Calculated properties

infinite-layer FeSrO2 was studied in GW (G0W0@r2SCAN), where its theoretical direct band gap equals 1.29 eV, its theoretical SOC-corrected band gap equals 0.97 eV, its QP weight at the VBM equals 0.64 and its quasiparticle renormalization factor Z at the CBM equals 0.77.
Zn5Fe2 [#12] was studied in DFT (r2SCAN), where its volume equals 13.2 Å3/atom.
Within DFT (r2SCAN), the La-La pair (La_Hf–La_Hf) in zircon-type HfSiO4 is found to have a trap level Et − Ev (0/-) of 0.15 eV and a trap level Et − Ev (-/2-) of 0.51 eV.
A self-localized hole in SnMgCu2Te4 [#121] was studied in r2SCAN+rVV10 (remark: no self-trapped carrier was found), where its polaron binding energy equals 0.00 eV.
Sn3Pd12Ti [#123] was studied in DFT (r2SCAN), where its Fermi-level density of states equals 0.23 per eV per atom.
Cr2Sc5C7 [#65] was studied in DFT (r2SCAN), where its mean Bader effective charge QB of Sc equals 1.66 e, its mean Bader effective charge QB of Cr equals 0.90 e and its mean Bader effective charge QB of C equals -1.44 e.
the (10-11) NiAs-type SnPt surface (terminated by half a plane of Pt, with Sn beneath) was studied in DFT (r2SCAN), where its E_surf equals 1.24 J m⁻².
Within r2SCAN+U, UScO4 [#14] is found to have a heat of formation of -3.68 eV per atom.
Within hybrid DFT (HSE06), SrMg2Cd2 [I4/mmm] is found to have a lowest optical phonon frequency at Γ (imaginary shown as negative) of 70.27 cm^-1.
Within r2SCAN+U, K3FeOs2O9 [P-3m1] is found to have a total magnetic moment per atom of 0.00 Bohr magnetons per atom.
Zn2Ni2Mn [#12] was studied in DFT (r2SCAN), where its absolute value of the nuclear quadrupole coupling constant of nickel equals 3.21 MHz, its highest pure quadrupole resonance frequency of nickel equals 1.70 MHz, its zinc electric field gradient (Vzz) equals -1.54 ×10²¹ V/m², its EFG asymmetry parameter η at the Zn site equals 0.49, its absolute value of the nuclear quadrupole coupling constant of zinc equals 4.55 MHz and its highest pure quadrupole resonance frequency of zinc equals 1.31 MHz.
RuCoKCl6 [#5] was studied in hybrid DFT (HSE06), where its magnitude of the largest Co magnetic moment within atomic spheres equals 2.68 μB and its magnitude of the largest Ru magnetic moment within atomic spheres equals 0.75 μB.
Within r2SCAN+rVV10, AuFrPo2 [#127] is found to have a mh (∥ ab) of 0.90 m₀ and an effective hole mass along the crystallographic c axis of 1.4 m₀.
Within Boltzmann equation in r2SCAN, Zn2Ge2As3P [#5] is found to have a Wigner coherence term as a fraction of the total lattice thermal conductivity at room temperature (r2SCAN, Boltzmann transport) of 0.00 %, a κph anisotropy (most conductive over least conductive direction) at room temperature in r2SCAN of 1.07, a smallest principal value of the lattice thermal conductivity tensor at room temperature calculated with the r²SCAN functional of 18.47 W/m-K, a mean relative phonon linewidth at room temperature (r2SCAN) of 0.8 % and a Tr(κL)/3 at room temperature from DFT (r2SCAN) and the Boltzmann transport equation of 19.16 W/m-K.
Be2SrN2 [#140] (for T = 300 K) was studied in DFT (r2SCAN), where its force from third-order IFCs as % of that from second-order IFCs at classical thermal displacements equals 14, its percentage of the inverse lifetime of heat-carrying phonons due to four-phonon collisions equals 8 and its percentage of lattice thermal conductivity from wave-like tunnelling equals 2.
Within DFT (r2SCAN), the (11-20) Ag3AsSe3 surface [#161] (Se-terminated, with half a plane of As and Ag beneath) is found to have a surface relaxation Δz of the outer Se atoms (relative to the slab center, outward positive) of -0.41 Å.